Simulation summary

monoclinic ZrO2 in No. 14, pair made of the H interstitial and Zr-site Mg
functional: hybrid DFT (HSE06)
remark: the host may rearrange around Mg_Zr–H_i(+1)
E_bind ((Mg_Zr–H_i)• formed from Mg_Zr× + H_i•, isolated defects minus complex): 0.43 eV

NbP4S10Cl5 in No. 2
functional: r2SCAN+rVV10
formation energy relative to the convex hull: 0.0 meV atom⁻¹
cohesive energy per atom: 3.54 eV/atom
crystal density: 2.39 g cm⁻³

GeBiSbTe4 in No. 12, 2D form, number of layers: 2
functional: r2SCAN+rVV10
remark: doubtful: two programs disagree under rev-vdW-DF2
cleaving energy: 0.3 J m-2

VTlKCl4 in No. 107
functional: r2SCAN+U+rVV10
effective mass of electrons in the (001) plane: 0.92 m_e